DFT-PBE run on HfTaSi (space group P4/nmm, tetragonal) finished: volume of the unit cell = 107.6 Å³, number of atoms in the cell = 6
DFT (LDA) run on Be3Hg5S6Se2 (space group P3m1, trigonal) finished: volume of the unit cell (Z = 1) = 336.6 Å³, volume per atom = 21.04 Å³
DFT-r2SCAN run on Ni3Be2Si4 (space group P-3m1, trigonal) finished: unit cell volume = 109.4 Å³, number of atoms in the cell = 9
DFT (LDA) run on ilmenite-type magnesium metagermanate finished: volume of the unit cell (hexagonal axes) = 283.8 Å³, number of atoms in the cell = 30
DFT (LDA) run on SiGe3 (space group P-4m2) finished: volume of the conventional unit cell = 86.38 Å³, number of atoms in the cell = 4
DFT-PBEsol run on YPd2Si2 (space group I4/mmm, tetragonal) finished: cell volume V = 166.3 Å³, number of atoms in the cell = 10
DFT-PBE run on BaCeNCl3 (space group Ima2, orthorhombic) finished: conventional cell volume = 630.9 Å³, number of atoms in the cell = 24
DFT-PBEsol run on W3Ru8Al (space group R3m) finished: unit-cell volume (hexagonal axes) = 526.3 Å³, number of atoms in the cell = 36
DFT-PBE run on Li3Cu3NAs (space group Pmmm, orthorhombic) finished: cell volume V = 163.3 Å³, number of atoms in the cell = 8, volume per atom = 20.42 Å³
DFT (LDA) run on zinc-blende cadmium selenide finished: conventional cell volume = 221.9 Å³, number of atoms in the cell = 8
revPBE+D3 run on fergusonite lanthanum niobate finished: cell volume (24 atoms) = 339.1 Å³, volume per atom = 14.13 Å³
r2SCAN+U run on ZnNiMnO4 (space group P4122) finished: unit cell volume (28 atoms) = 283.6 Å³
PET-OMAD-S (machine-learned potential) run on TaMo2CuAl7 (space group Cm, monoclinic) finished: unit cell volume = 325.9 Å³, number of formula units Z = 2, volume per atom = 14.81 Å³
DFT-PBEsol run on antifluorite sodium telluride finished: unit-cell volume = 380.6 Å³, number of formula units Z = 4
DFT-r2SCAN run on cotunnite-type calcium chloride (space group Pnma, orthorhombic) finished: volume of the unit cell (Z = 4) = 278.6 Å³, volume per atom = 23.21 Å³
PET-OMAD-S (machine-learned potential) run on Mg4SnN4 (space group P-43m) finished: conventional cell volume (Z = 1) = 118.1 Å³
PET-MAD-S 1.6 (machine-learned potential) run on CsRbCl2 (space group P4/mmm, tetragonal) finished: unit cell volume = 131.9 Å³, number of formula units Z = 1, volume per atom = 32.96 Å³
r2SCAN+rVV10 run on HgAs2 (space group C2/m, monoclinic) finished: unit cell volume = 159.5 Å³, number of formula units Z = 2
HSE06+D3 run on α-MnMoO4 (space group C2/m) (remark: D3 may have made this false) finished: cell volume V = 673.0 Å³, number of atoms in the cell = 48
DFT-r2SCAN run on Eu2O2Br (space group I4/mmm, tetragonal) finished: conventional cell volume = 211.1 Å³, number of atoms in the cell = 10, volume per atom = 21.11 Å³
DFT-HSE06 run on Pd2AgSb (space group Fm-3m, cubic) finished: unit cell volume (16 atoms) = 272.0 Å³, volume per atom = 17.00 Å³
DFT-r2SCAN run on KLa2RuO6 (space group P21/c, monoclinic) finished: cell volume (20 atoms) = 296.6 Å³
DFT-r2SCAN run on La4Ga9Ge (space group Amm2, orthorhombic) finished: conventional cell volume = 633.1 Å³, number of formula units Z = 2
rVV10 run on WSnSe4 (space group P3m1, trigonal) finished: cell volume V = 148.0 Å³, number of atoms in the cell = 6
vdW-DF2 run on LiLa2AuO2S2 (space group P-4m2, tetragonal) finished: unit cell volume = 158.3 Å³, number of atoms in the cell = 8
PBE+U run on AgCr5O8 (space group Pmna, orthorhombic) finished: cell volume V (Z = 2) = 318.4 Å³
DFT-r2SCAN run on InAl2 (space group Cmcm, orthorhombic) finished: conventional cell volume (12 atoms) = 241.1 Å³
SevenNet-0 (machine-learned potential) run on PbGeCO (space group P3m1, trigonal) finished: cell volume V = 75.39 Å³, number of formula units Z = 1, volume per atom = 18.85 Å³
DFT-r2SCAN run on Al3B2P3Sb2 (space group R3m, rhombohedral) finished: cell volume V (hexagonal axes, 30 atoms) = 594.9 Å³
DFT-PBE run on In2AlPAs2 (space group I-4m2, tetragonal) finished: cell volume (Z = 2) = 316.5 Å³
HISS run on NaLi2Zr3Rh3Sn3 (space group Imm2, orthorhombic) finished: unit cell volume = 403.5 Å³, number of formula units Z = 2, volume per atom = 16.81 Å³
DFT-r2SCAN run on Ca2CrNbO6 (space group P21/c, monoclinic) (remark: not the ground state) finished: cell volume V (Z = 2) = 229.0 Å³